First-principles data

* triclinic YBi2MnO6 (P1): r2SCAN+U electron density of states mass 2.5 m_e, effective density of conduction states at 300 K 9.8e+19 per cm³, distance to the next conduction band of its spin 1.15 eV, distance to the conduction bottom of the other spin 0.88 eV, hole mass 2.0 m_e, hole density of states mass 2.0 m_e
* monoclinic AgGeF5 (C2/c): r2SCAN electron density of states mass 0.53 m_e, effective density of conduction states at 300 K 9.7e+18 per cm³, distance to the next conduction band 3.24 eV, hole mass 50 m_e, hole density of states mass 38 m_e, effective density of valence states at 300 K 6e+21 per cm³